DFT results

compound & space group & system & method & remark & result \\
\hline
Br6 Cs2 Np1 & No. 225 & - & r²SCAN+rVV10 shifted to the HSE06 gap & - & refractive index at long wavelengths 1.82; electronic permittivity 3.30; refractive index at 589 nm 1.86; Abbe number 26; onset of direct absorption at 1 per μm 3.41 eV; calculated onset above band gap 0.17 eV \\
Al1 Se1 & No. 166 & in the unit cell of AlTe & vdW-DF2 & - & lowest optical phonon at the zone centre (negative if imaginary) 66.48 cm⁻¹ \\
amorphous Nb55Hf45 oxide & - & - & r²SCAN+rVV10 & a learned potential made the glass; this method failed its lab check; its conductivities tend to be low & Allen-Feldman thermal conductivity (100 K) 0.356 W/(m K); Allen-Feldman thermal conductivity (150 K) 0.490 W/(m K); Allen-Feldman thermal conductivity (200 K) 0.590 W/(m K); Allen-Feldman thermal conductivity (250 K) 0.665 W/(m K); Allen-Feldman thermal conductivity (400 K) 0.792 W/(m K); Allen-Feldman thermal conductivity (500 K) 0.833 W/(m K) \\
Hf2Ga & P63/mmc & - & r2SCAN meta-GGA & - & states at Fermi level with spin-orbit coupling 0.88 per eV per atom \\